Computed values

We ran r2SCAN meta-GGA on the TiSi₂/ZnSe(001) interface and found that its interface energy is 1.14 J/m².

We ran r2SCAN meta-GGA on YIrAl4Si2 (P4/mmm) and found that its density is 5.231 g/cm³, its mean distance to the nearest neighbour is 2.527 Å, its lattice constant a is 4.174 Å, its lattice constant c is 8.114 Å and its mean distance from the Y site to its 16 nearest neighbours is 3.288 Å.

When a (101̄1) slab of CaPd₅ (No. 191) (outermost layer half a plane of Pd, subsurface Pd and CaPd₂) is calculated with r2SCAN meta-GGA, the outer atoms move out from slab middle (Pd) is -0.03 Å.

When hole carriers in sodalite-type Sr₄Al₆O₁₂S is calculated with r2SCAN + SOC (remark: The holes are so heavy that they may hop rather than move in bands, which the calculation assumes), the Seebeck coefficient at 300 K (doping 1e+18 per cm³) is 804 μV/K, the Seebeck coefficient at 300 K (doping 1e+19 per cm³) is 606 μV/K, the Seebeck coefficient at 300 K (doping 1e+20 per cm³) is 407 μV/K and the Seebeck coefficient at 300 K (doping 1e+21 per cm³) is 203 μV/K.

When Li2CaMoCl8 (P-1) is calculated with r2SCAN+U+rVV10, the Neel temperature is 9.0 K, the mean field temperature is 14 K, the Curie Weiss temperature is 11 K, the magnon bandwidth is 6.8 meV, the fastest magnon speed is 0.81 km/s and the slowest magnon speed is 0.38 km/s.

We ran HSE06, on the structure from r2SCAN, of the electrons alone, at long wavelengths on CaFe2O4-type BaGd₂O₄ and found that its birefringence is 0.037 and its refractive index is 1.987.

We ran r2SCAN meta-GGA on Ca₃Se₂S (No. 6) and found that its volume is 29.3 Å³ per atom.

When PuRh₂Au (No. 123) is calculated with r2SCAN meta-GGA, the net moment is 0.97 μB per atom.

We ran HSE06 hybrid DFT on Mo on Te's site in CdMoTeO6 (P-421m) (remark: further charges may be stable) and found that its transition level above valence band (+2/+1) is 2.26 eV, its transition level below conduction band (+2/+1) is 2.07 eV, its transition level above valence band (+1/0) is 2.89 eV, its transition level below conduction band (+1/0) is 1.44 eV, its transition level above valence band (0/-1) is 3.35 eV and its transition level below conduction band (0/-1) is 0.97 eV.

We ran optB86b-vdW on NbCoNiAl (No. 216) and found that its volume is 13.1 Å³ per atom.

When La₃Cu₄In₂ (No. 12) is calculated with r2SCAN meta-GGA, the mean Bader charge (La) is 1.32 e, the mean Bader charge (Cu) is -0.68 e and the mean Bader charge (In) is -0.62 e.

When Sr2ZrPt7Ge3 (I-4m2) is calculated with r2SCAN meta-GGA, the resistivity times mean free path along worst axis is 104 ×10⁻¹⁶ Ω m².

We ran r2SCAN+rVV10 on Fr₄USe₄ (No. 121) and found that its energy above hull is 48 meV/atom, its density is 5.84 g/cm³ and its formation energy with spin-orbit coupling is -1.355 eV/atom.

We ran r2SCAN meta-GGA on Ba₃Ag₂In₄ (No. 12) and found that its mean Bader basin volume (Ba) is 30.6 Å³, its mean Bader basin volume (Ag) is 29.1 Å³ and its mean Bader basin volume (In) is 35.5 Å³.

We ran DSH+SOC on KBr (No. 63) and found that its theoretical band gap is 7.80 eV. In the lab, KBr (rock salt, Fm-3m) shows a band gap of 7.4 eV (mostly low-temperature values).

When WRu₃Al₂ (No. 123) ((100) in-plane biaxial strain of +2%) is calculated with HSE06 hybrid DFT, the density of states within about 0.2 eV of the Fermi level is 0.299 states/eV per atom and the mean in-plane stress, positive in tension is 7.303 GPa.

We ran r2SCAN meta-GGA on Na₂AuF₆ (No. 14) and found that its mean spins with what they induce (Au) is 1 μB.

When GaAlPSb (P-4m2) (at 6 GPa) is calculated with PET-MAD-S 1.6+D3(BJ) (machine-learned potential), the mean lattice thermal conductivity at 300 K is 21.03 W/(m K), the lattice thermal conductivity across the c axis at 300 K is 23.74 W/(m K), the lattice thermal conductivity along the c axis at 300 K is 15.62 W/(m K) and the mean lattice thermal conductivity at 300 K with a single isotope of each element is 21.50 W/(m K).

When PdSnS (Pca21) is calculated with r2SCAN + SOC (remark: The undoped crystal's own electrons and holes change the coefficient by 10 μV/K or more up to 10¹⁹ per cm³ at 300 K, up to 10²⁰ at 600 K and up to 10²⁰ at 900 K, and the second set's often at heavier doping and lower temperature too. Those values, of which some even have their sign reversed, hang on the gap, and on giving electrons and holes the same relaxation time. r2SCAN usually makes a gap too narrow. HSE06 gives these bands a gap of 0.33 eV), the undoped conductivity over relaxation time (300 K) is 0.13 ×10¹⁸ per Ω m s, the undoped conductivity over relaxation time (600 K) is 2.0 ×10¹⁸ per Ω m s and the undoped conductivity over relaxation time (900 K) is 6.3 ×10¹⁸ per Ω m s.

When TiFePtGa (No. 216) is calculated with r2SCAN meta-GGA, the plasma frequency is 3.18 eV, the rms Fermi velocity is 4.15 ×10⁵ m/s and the resistivity times mean free path is 20.6 ×10⁻¹⁶ Ω m².

We ran r2SCAN meta-GGA on Hf3C2O (C2/m) and found that its wavelength (dip in reflectance) is 410 nm and its reflectance (dip in reflectance) is 23 %.

When Sr vacancy in Ba3SrSb2O9 (P-1) (site 1b at 0 0 0.5) is calculated with r2SCAN with HSE06 band edges, the transition level above valence band (-1/-2) is 1.37 eV and the transition level below conduction band (-1/-2) is 3.75 eV.

When As₂Se₃ (No. 164) is calculated with SevenNet-l3i5+D3(BJ) (machine-learned potential), the lowest optical phonon at the zone centre (negative if imaginary) is 49.71 cm⁻¹.

We ran HSE06 hybrid DFT on La₃N₂Se (No. 63) and found that its theoretical band gap is 0.00 eV.